DFT results

[DFT-PBEsol] TiCrSe2 (P-31m) (remark: doubtful): unit cell volume = 201.2 Å³, number of formula units Z = 3